First-principles data

MoCrF6 (R-3, No. 148) / r²SCAN+U / hole effective density of states (Nv) at 300 K: 1.3e+21 per cm³ / energy separation to the next valence band of the same spin: 0.01 eV / energy spacing ΔE between the α- and β-spin valence-band tops: 0.75 eV
RuYCaH6 (F-43m, No. 216), (110) slab / r2SCAN / surface formation energy: 0.70 J/m2
Zr2Pt2AlSb (I-42d) / r2SCAN (remark: signs depend on the cell's orientation) / piezoelectric coefficient e14: -0.22 C m⁻² / piezoelectric coefficient e36: -0.18 C m⁻²
kutnahorite (MnCaC2O6), Fe(Mn) defect, 1/4 substitution / HSE06 / computed gap between the highest occupied and lowest unoccupied levels: 4.077 eV / net spin magnetic moment per cell: 19 μB / highest spin moment of any atom: 4.613 μB
PdBaGe2 (Pmmn, No. 59) / r2SCAN / modulus of the palladium nuclear quadrupole coupling e²Qq/h: 58.9 MHz / maximum palladium nuclear quadrupole resonance (NQR) frequency: 17.2 MHz / main component Vzz of the EFG tensor at Ge: 3.18 ×10²¹ V/m² / Ge-site field-gradient asymmetry parameter: 0.55 / modulus of the germanium nuclear quadrupole coupling e²Qq/h: 15.1 MHz / maximum germanium nuclear quadrupole resonance (NQR) frequency: 2.45 MHz
NiMnGe (P-62m, No. 189) / r2SCAN / net spin moment: 1.18 μB per atom
C5H6MnN2O6 (P21/c) / r²SCAN+U+rVV10 / Mn 3d PDOS per atom integrated over occupied states: 5.2 / barycentre of the filled part of the Mn 3d band referenced to the valence band edge Ev: -2.08 eV / C 2p PDOS per atom integrated over occupied states: 2.2 / barycentre of the filled part of the C 2p band referenced to the valence band edge Ev: -5.81 eV / O 2p PDOS per atom integrated over occupied states: 4.8 / barycentre of the filled part of the O 2p band referenced to the valence band edge Ev: -4.30 eV
Na3Cr2PuS6 (C2/m) / r²SCAN shifted to the HSE06 gap / computed blueshift of the absorption onset from the bandgap: 0.41 eV / threshold energy for direct absorption of 10 per micrometer: 2.13 eV / absorption coefficient at 589 nm from direct transitions: 6.9 per μm / theoretical maximum power conversion efficiency of a 0.5 μm thick solar cell from direct absorption: 18.6 %